Computed values

Formula, Symmetry, Theory, Result
B2 YAg, -, r2SCAN, cell volume (2 atoms) 47.61 Å³
BiAl3O6, R3, BLYP, "unit cell volume (hexagonal axes, Z = 3) 318.3 Å³"